HSE06 with spin–orbit coupling predicts that Ge/AlAs0.8125P0.125Sb0.0625 on Ge(110) has a hole barrier from the first layer into the second of 1.135 eV, a calculated first layer's gap of 0.716 eV and a calculated second layer's gap of 1.792 eV.

HSE06 with spin–orbit coupling predicts that the interface of Al$_{0.25}$In$_{0.75}$P with ZnSe on Ge(110) has a hole barrier from the first layer into the second of 0.480 eV, a calculated first layer's gap of 1.922 eV and a calculated second layer's gap of 2.319 eV.

a dielectric-dependent hybrid with spin–orbit coupling predicts that the interface of β-Al1.25In0.25Ga0.5O3 with β-Ga0.5Al1.5O3 on β-Ga0.5Al1.5O3($\bar{2}$01) (remark: this method failed a lab check: barrier for holes) has a hole barrier from the first layer into the second of 0.377 eV.

HSE06 with spin–orbit coupling gives the interface of Ga$_{0.8125}$Al$_{0.1875}$N with Ga$_{0.5}$Al$_{0.5}$N on GaN(0001) (remark: this method failed a lab check: barrier for holes) a hole barrier from the first layer into the second of 0.186 eV.

HSE06 with spin–orbit coupling gives GaN/In0.0625Al0.75Ga0.1875N on GaN(0001) (remark: this method failed a lab check: barrier for holes) a hole barrier from the first layer into the second of 0.435 eV.

HSE06 with spin–orbit coupling gives the interface of AlAs with Zn$_{0.625}$Hg$_{0.375}$S on GaAs(110) a hole barrier from the first layer into the second of 0.653 eV, a calculated first layer's gap of 1.969 eV and a calculated second layer's gap of 1.797 eV.

HSE06 with spin–orbit coupling gives ZnO/Mg0.25Zn0.75O on Cd0.0625Zn0.9375O(0001) (remark: this method failed a lab check: barrier for holes) a hole barrier from the first layer into the second of 0.226 eV.

a dielectric-dependent hybrid with spin–orbit coupling gives the interface of KNb0.75Ta0.25O3 with AgTaO3 on KNb0.75Ta0.25O3(001) a hole barrier from the first layer into the second of -0.548 eV, a calculated first layer's gap of 3.019 eV and a calculated second layer's gap of 3.227 eV.

a dielectric-dependent hybrid with spin–orbit coupling predicts that La0.5Y0.5Al0.25In0.75O3/BaSn0.25Ti0.75O3 on La0.5Y0.5Al0.25In0.75O3(001) has a hole barrier from the first layer into the second of 0.100 eV, a calculated first layer's gap of 5.284 eV and a calculated second layer's gap of 3.505 eV.

HSE06 with spin–orbit coupling predicts that the interface of Ga$_{0.75}$Al$_{0.25}$N with AlN on AlN(0001) (remark: this method failed a lab check: barrier for holes) has a hole barrier from the first layer into the second of 0.642 eV.

a dielectric-dependent hybrid with spin–orbit coupling gives β-AlIn0.25Ga0.75O3/β-Al1.25In0.5Ga0.25O3 on β-Al1.25In0.5Ga0.25O3(001) (remark: this method failed a lab check: barrier for holes) a hole barrier from the first layer into the second of 0.036 eV.

HSE06 with spin–orbit coupling gives the interface of Cd$_{0.8125}$Mg$_{0.1875}$S$_{0.8125}$Te$_{0.1875}$ with In$_{0.5}$Ga$_{0.5}$As$_{0.625}$Sb$_{0.375}$ on InAs(110) a hole barrier from the first layer into the second of -1.271 eV, a calculated first layer's gap of 1.690 eV and a calculated second layer's gap of 0.213 eV.

a dielectric-dependent hybrid with spin–orbit coupling gives the interface of Na$_{0.5}$K$_{0.5}$TaO$_3$ with Pb$_{0.5}$Ba$_{0.5}$TiO$_3$ on LSAT(001) a hole barrier from the first layer into the second of -1.43 eV, a calculated first layer's gap of 4.09 eV and a calculated second layer's gap of 2.38 eV.

HSE06 with spin–orbit coupling predicts that Ge/Si0.78125Ge0.09375Sn0.125 on Ge0.96875Sn0.03125(001) has a hole barrier from the first layer into the second of 0.391 eV, a calculated first layer's gap of 0.665 eV and a calculated second layer's gap of 0.636 eV.

HSE06 with spin–orbit coupling predicts that the interface of GaSb with Mg$_{0.8125}$Hg$_{0.1875}$Se on GaSb(110) has a hole barrier from the first layer into the second of 1.90 eV, a calculated first layer's gap of 0.593 eV and a calculated second layer's gap of 2.25 eV.

a dielectric-dependent hybrid with spin–orbit coupling predicts that the interface of YIn0.75Sc0.25O3 with BaTiO3 on YIn0.75Sc0.25O3(001) has a hole barrier from the first layer into the second of -0.323 eV, a calculated first layer's gap of 5.45 eV and a calculated second layer's gap of 3.19 eV.

a dielectric-dependent hybrid with spin–orbit coupling gives the interface of β-Ga$_{1.75}$Al$_{0.25}$O$_3$ with β-AlGa$_{0.5}$In$_{0.5}$O$_3$ on β-Al$_{1.25}$In$_{0.5}$Ga$_{0.25}$O$_3$(010) (remark: this method failed a lab check: barrier for holes) a hole barrier from the first layer into the second of 0.122 eV.

a dielectric-dependent hybrid with spin–orbit coupling predicts that the interface of β-Al$_{0.25}$In$_{0.25}$Ga$_{1.5}$O$_3$ with β-Ga$_{1.5}$In$_{0.5}$O$_3$ on β-Al$_{0.25}$In$_{0.25}$Ga$_{1.5}$O$_3$(010) (remark: this method failed a lab check: barrier for holes) has a hole barrier from the first layer into the second of -0.0247 eV.

HSE06 with spin–orbit coupling gives the interface of In$_{0.3125}$Al$_{0.6875}$As$_{0.5}$P$_{0.5}$ with ZnTe$_{0.4375}$S$_{0.5625}$ on Ge(110) a hole barrier from the first layer into the second of 0.0688 eV, a calculated first layer's gap of 1.91 eV and a calculated second layer's gap of 2.20 eV.

a dielectric-dependent hybrid with spin–orbit coupling gives the interface of PbSnO$_3$ with KNbO$_3$ on PbSnO$_3$(001) a hole barrier from the first layer into the second of 0.321 eV, a calculated first layer's gap of 3.003 eV and a calculated second layer's gap of 2.748 eV.

HSE06 with spin–orbit coupling gives the interface of MgSe with InP on InP(110) a hole barrier from the first layer into the second of -1.38 eV, a calculated first layer's gap of 3.53 eV and a calculated second layer's gap of 1.38 eV.

a dielectric-dependent hybrid with spin–orbit coupling predicts that the interface of Ag$_{0.5}$K$_{0.5}$NbO$_3$ with SrZrO$_3$ on KTaO$_3$(001) has a hole barrier from the first layer into the second of 0.731 eV, a calculated first layer's gap of 2.712 eV and a calculated second layer's gap of 5.897 eV.

HSE06 with spin–orbit coupling gives In0.125Al0.875As0.5Sb0.5/Al0.75Ga0.25As0.5625Sb0.4375 on InP(001) a hole barrier from the first layer into the second of 0.029 eV, a calculated first layer's gap of 1.511 eV and a calculated second layer's gap of 1.544 eV.

a dielectric-dependent hybrid with spin–orbit coupling predicts that the interface of SrTi0.5Zr0.5O3 with BiInO3 on SrTi0.5Zr0.5O3(001) has a hole barrier from the first layer into the second of -1.052 eV, a calculated first layer's gap of 4.598 eV and a calculated second layer's gap of 3.564 eV.

HSE06 with spin–orbit coupling gives the interface of In$_{0.0625}$Al$_{0.5}$Ga$_{0.4375}$As with Al$_{0.5625}$In$_{0.4375}$P on GaAs(110) a hole barrier from the first layer into the second of 0.559 eV, a calculated first layer's gap of 1.874 eV and a calculated second layer's gap of 2.196 eV.

HSE06 with spin–orbit coupling gives the interface of Ge with Zn$_{0.3125}$Mg$_{0.6875}$S$_{0.8125}$Te$_{0.1875}$ on Ge(110) a hole barrier from the first layer into the second of 1.829 eV, a calculated first layer's gap of 0.716 eV and a calculated second layer's gap of 2.948 eV.

a dielectric-dependent hybrid with spin–orbit coupling gives the interface of β-AlGaO$_3$ with β-In$_{0.25}$Al$_{0.75}$GaO$_3$ on β-Ga$_2$O$_3$(010) (remark: this method failed a lab check: barrier for holes) a hole barrier from the first layer into the second of -0.026 eV.

a dielectric-dependent hybrid with spin–orbit coupling predicts that β-Ga2O3/β-Al1.25Ga0.75O3 on β-AlIn0.25Ga0.75O3(001) (remark: this method failed a lab check: barrier for holes) has a hole barrier from the first layer into the second of 0.195 eV.